First-principles data

crystal	symmetry	system	theory	remark	result
crystalline TiZrC$_{2}$ gate on a-ZrO$_{2}$, with 2 O/nm² at the interface	-	-	r2SCAN with HSE06 band edges	a learned potential made the glass; doubtful	Schottky barrier Φ$_{p}$ 4.321 eV
Cu$_{5}$Ta	P$\bar{6}$2m, no. 189	+2% [0001] uniaxial strain	r²SCAN	-	N(E) within ~0.2 eV of E$_{F}$ 0.372 states/eV per atom; strain energy E$_{s}$ 3.470 meV per atom; σ (uniaxial, tension positive) 4.763 GPa
Mg$_{2}$Ni$_{9}$V	P4/mmm, no. 123	-	r²SCAN	-	single-crystal elastic constant C11 248 GPa; single-crystal elastic constant C12 137 GPa; single-crystal elastic constant C13 138 GPa; single-crystal elastic constant C33 242 GPa; single-crystal elastic constant C44 128 GPa; single-crystal elastic constant C66 136 GPa
fcc Cu(100) with a hexagonal SrPd$_{5}$(10$\bar{1}$0) overlayer, lattice match 2	-	-	r2SCAN+rVV10	-	work per unit area to separate the interface into two free surfaces 3.34 J m-2; d$_{min}$ (film–substrate) 2.38 angstrom; Φ(film) − Φ(substrate) 0.741 eV
AlAsGa$_{3}$P$_{3}$	Pmm2, no. 25	O$_{\mathrm{P}}$ (site 3 of 6), 1 in every 12 substituted	r²SCAN	-	theoretical maximum gap around the Fermi energy 0.419 eV; theoretical HOMO-LUMO gap 0.000 eV
Ga$_{5}$Zn$_{7}$	C2/m, no. 12	-	r²SCAN	-	ρλ product along the least favorable axis 14.6 ×10⁻¹⁶ Ω m²
Cr4AuGaC2	P-6m2	-	r²SCAN	-	hyperbolic window width 0.00 eV; mean imaginary part of the interband dielectric function from 800 to 2500 nm 42
Au$_{2}$InMg	Pm, no. 6	-	r²SCAN	-	Au–In nearest-neighbor distance 2.74 angstrom; NN Au–Au separation 2.84 angstrom; Mg–Au nearest-neighbor distance 2.84 angstrom
CdInIr$_{2}$	P4/mmm, no. 123	-	GGA-PBEsol	-	N(E) within ~0.2 eV of E$_{F}$ 0.286 states/eV per atom; mean Fermi velocity ⟨v$_{F}$⟩ 8.000 10⁵ m/s; Voigt–Reuss–Hill shear modulus 72.77 GPa; isotropic Young's modulus in the Voigt–Reuss–Hill (VRH) scheme 194.2 GPa; elastic modulus C$_{11}$ 249.4 GPa; elastic modulus C$_{12}$ 171.8 GPa
CoLaMnO$_{7}$Sr$_{2}$	Cm, no. 8	-	r2SCAN+U	-	⟨V$_{Bader}$⟩(Sr) 15.3 Å^3; ⟨V$_{Bader}$⟩(La) 18.0 Å^3; ⟨V$_{Bader}$⟩(Co) 7.1 Å^3; ⟨V$_{Bader}$⟩(Mn) 6.8 Å^3; ⟨V$_{Bader}$⟩(O) 12.2 Å^3
hexagonal BN(0001) with a NaCl-type TbAs(100) overlayer	-	-	r2SCAN+rVV10	this method failed a lab check: work of separation	work per unit area to separate the interface into two free surfaces 0.36 J m-2
Ge$_{3}$Mg$_{2}$O$_{8}$	C2/m, no. 12	n-type carriers	HSE06 with spin–orbit coupling	-	Seebeck coefficient at 600 K and a carrier concentration of 1e+18 cm⁻³ -448 uV/K; Seebeck coefficient at 600 K and a carrier concentration of 1e+19 cm⁻³ -254 uV/K; Seebeck coefficient at 600 K and a carrier concentration of 1e+20 cm⁻³ -94 uV/K